Simulation summary

InGa2Sb3 in Cc, neutral Ga monovacancy, under Ga-rich growth conditions, 4a site at x = 0.5, y = 0.25, z = 1.0
functional: r²SCAN+rVV10
formation energy before relaxation: 2.75 eV

Ba3P4 in Fdd2, neutral Ba monovacancy, under Ba-rich growth conditions, 8a site at x = 0, y = 0, z = 0
functional: r²SCAN+rVV10
formation energy before relaxation: 4.82 eV

LaCu4P3 in P4/nmm, neutral La monovacancy, La-rich limit
functional: r²SCAN
formation energy before relaxation: 4.01 eV
change in net magnetisation: 0.0 μB

GaAlSb2 in P-4m2, neutral Ga monovacancy, Ga-rich limit
functional: r²SCAN+rVV10
formation energy before relaxation: 3.07 eV
change in net magnetisation: 0.8 μB

Ca5Ge4 in C2/m, neutral Ca monovacancy, under Ca-rich growth conditions, 2a site at x = 0, y = 0, z = 0
functional: r²SCAN
formation energy before relaxation: 1.35 eV

La2O2Te in I4/mmm, neutral La monovacancy, La-rich limit
functional: r²SCAN
formation energy before relaxation: 11.68 eV
change in net magnetisation: 3 μB

Co21Sn2B6 in Fm-3m, neutral Co monovacancy, 32f (0.39, 0.39, 0.39), under cobalt-rich growth conditions
functional: r²SCAN
formation energy before relaxation: 1.48 eV
change in net magnetisation: -1.1 μB

delafossite LaCuO2, neutral La monovacancy, La-rich limit
functional: r²SCAN
formation energy before relaxation: 12.73 eV
change in net magnetisation: 3 μB

BaZn3(BO3)2F2 in P-3, neutral F monovacancy, F-rich limit
functional: r²SCAN
formation energy before relaxation: 6.08 eV
change in net magnetisation: 1 μB

Mg4TeSe2S in P-4m2, neutral Te monovacancy, Te-rich limit
functional: r²SCAN+rVV10
formation energy before relaxation: 4.34 eV
change in net magnetisation: 0.0 μB

Gd11Y5O24 in C2, neutral Y monovacancy, 2b site (0, 0.93, 0.5), under Y-rich conditions
functional: r²SCAN
formation energy before relaxation: 15.54 eV
change in net magnetisation: -1 μB

YBiO4 in C2/c, neutral Bi monovacancy, Bi-rich limit
functional: r²SCAN
formation energy before relaxation: 11.18 eV
change in net magnetisation: 1 μB